Calculated properties

Compound, Symmetry, Theory, Electronic DOS in a window of about ±0.2 eV centered on the Fermi energy [states/eV per atom]
YPdSn2, P4/nmm, PBEsol, 0.525